Computed values

Task: estimate the r2SCAN+rVV10 result for Im-3m W(110) on R-3m CdCN2(01-12).
Answer: shortest interatomic distance across the interface 2.08 Å and interface dipole potential 2.00 eV

Q: What does r2SCAN+rVV10 give for hexagonal MgB2 (10-11)/cubic PbS (100)?
A: The shortest interatomic distance across the interface is 1.94 Å.

Task: estimate the r2SCAN+rVV10 result for Fm-3m Cu(100) on I41/a CaMoO4(001).
Answer: shortest interatomic distance across the interface 2.03 Å and interface dipole potential 0.463 eV

Task: estimate the r2SCAN+rVV10 result for Pm-3n W(110) on P-3m1 Mg3Nb6O11(11-20).
Answer: shortest interatomic distance across the interface 1.99 Å and interface dipole potential 0.849 eV

Q: What does r2SCAN+rVV10 give for cubic LaSe (100)/tetragonal Ba2ZnN2 (001)?
A: The shortest interatomic distance across the interface is 2.33 Å.

Task: estimate the r2SCAN+rVV10 result for hexagonal HfB2 (10-11)/cubic PbSe (110).
Answer: shortest interatomic distance across the interface 2.04 Å

Q: What does r2SCAN+rVV10 give for tetragonal HfO2 (001)/kesterite Cu2ZnSnS4 (001), lattice match 2?
A: The shortest interatomic distance across the interface is 2.04 Å.

Task: estimate the r2SCAN+rVV10 result for fcc Pb (100)/monoclinic Sb2AsS2 (20-1).
Answer: shortest interatomic distance across the interface 3.17 Å and interface dipole potential -0.327 eV

Task: estimate the r2SCAN+rVV10 result for cubic Ba2MgWO6 (110)/cubic Y3Al5O12 (110).
Answer: shortest interatomic distance across the interface 1.79 Å

Task: estimate the r2SCAN+rVV10 result for rhombohedral NdAlO3 (01-12)/cubic Si (100), lattice match 3.
Answer: shortest interatomic distance across the interface 1.66 Å

Q: What does r2SCAN+rVV10 give for α-Al (100)/C-type Lu2O3 (110)?
A: The shortest interatomic distance across the interface is 1.86 Å and the interface dipole potential is 2.96 eV.

Task: estimate the r2SCAN+rVV10 result for cubic Nb3Pt (100)/zinc-blende BeTe (110).
Answer: shortest interatomic distance across the interface 2.30 Å and interface dipole potential 0.10 eV

Task: estimate the r2SCAN+rVV10 result for P-43m Cu3TaSe4(110) on Cmcm InBr(110).
Answer: shortest interatomic distance across the interface 2.39 Å

Task: estimate the r2SCAN+rVV10 result for bcc Li (110)/rhombohedral B6As (10-11).
Answer: shortest interatomic distance across the interface 2.10 Å and interface dipole potential -1.33 eV

Q: What does r2SCAN+rVV10 give for R-3m PtCoO2(0001) on P21/c Ba2TiO4(001)?
A: The shortest interatomic distance across the interface is 2.03 Å and the interface dipole potential is 2.31 eV.

Task: estimate the r2SCAN+rVV10 result for tetragonal CoPt (001)/rhombohedral MgCN2 (01-12).
Answer: shortest interatomic distance across the interface 2.05 Å and interface dipole potential 1.06 eV

Task: estimate the r2SCAN+rVV10 result for 413 MAX phase AlTi4N3 (0001)/cubic ZrOS (110).
Answer: shortest interatomic distance across the interface 2.03 Å and interface dipole potential 0.584 eV

Q: What does r2SCAN+rVV10 give for trigonal PtSe2 (0001)/stannite Cu2CdGeTe4 (001)?
A: The shortest interatomic distance across the interface is 2.41 Å and the interface dipole potential is 0.22 eV.

Task: estimate the r2SCAN+rVV10 result for Pm-3m PrB6(111) on R-3m B6As(0001).
Answer: shortest interatomic distance across the interface 1.76 Å and interface dipole potential -2.45 eV

Task: estimate the r2SCAN+rVV10 result for TiSi2 (111) (Fddd)/trirutile ZnSb2O6 (100).
Answer: shortest interatomic distance across the interface 1.62 Å and interface dipole potential -1.51 eV

Q: What does r2SCAN+rVV10 give for fcc Co (111)/rhombohedral MoS2 (0001)?
A: The shortest interatomic distance across the interface is 2.17 Å and the interface dipole potential is 0.38 eV.

Q: What does r2SCAN+rVV10 give for cubic CaS (100)/cubic C (100)?
A: The shortest interatomic distance across the interface is 1.83 Å.

Task: estimate the r2SCAN+rVV10 result for Fm-3m Pt(111) on P-31m SrSb2O6(10-11).
Answer: shortest interatomic distance across the interface 2.05 Å and interface dipole potential 0.176 eV

Task: estimate the r2SCAN+rVV10 result for tetragonal TiAl3 (001)/α-Mg3Sb2 (0001).
Answer: shortest interatomic distance across the interface 2.80 Å and interface dipole potential 1.53 eV